First-principles data

compound  symmetry  method  magnetic energy difference ΔE = E_other − EFM (lowest-energy other order) [meV per magnetic atom]
NiFe2SiO6  P-1, No. 2  r2SCAN+U  -126